BaNa2Si2O6 (P21, monoclinic) by r²SCAN => isochoric heat capacity C_V at T = 50 K 41 J/(mol K), isochoric heat capacity C_V at T = 100 K 96 J/(mol K), isochoric heat capacity C_V at T = 200 K 162 J/(mol K), isochoric heat capacity C_V at T = 298 K 197 J/(mol K), isochoric heat capacity C_V at T = 600 K 245 J/(mol K), isochoric heat capacity C_V at T = 1000 K 263 J/(mol K)
ZnPd4La2Si3 (P-4m2, tetragonal) by r²SCAN => energy above the ground-state hull 7 meV/atom, crystal binding energy relative to isolated atoms 4.87 eV/atom, Fermi-level density of states 0.49 per eV per atom, Sommerfeld parameter γ from the bare DOS at E_F 11.6 mJ/(mol K²), density 7.64 g/cm³